Formula  Space group  System  Method  Result
ordered Hf0.5Zr0.5O2  Pc  lanthanum incorporated on the hafnium sublattice, ordered alloy structure  r²SCAN  acceptor ionization energy (0/1-) 0.15 eV
Cs2Li3GaO4  Ibam  -  HSE  magnetic moment per atom 0.00 Bohr magnetons per atom
AlBP2  P-4m2  -  PET-MAD-S 1.6 (machine-learned potential)  min. optical phonon freq. at Γ (imag. as negative) 206.6 cm-1
Ti6Zn2C  P-62m  -  r²SCAN  atomic volume 14.7 Å3/atom